- AsBaMn [P4/nmm, No. 129]: r2SCAN+D3(BJ) (remark: other calculations of this phase find no net moment) net moment 2.81 μB per formula unit
- CsF₃Tl₂ [Cmcm, No. 63]: HSEsol net moment 0.00 μB per formula unit
- B₂NiW₂ [I4/mmm, No. 139]: DFT-r2SCAN net moment 0.00 μB per formula unit
- Nb7Sb [P4/mmm]: DFT-PBE net moment 0.00 μB per formula unit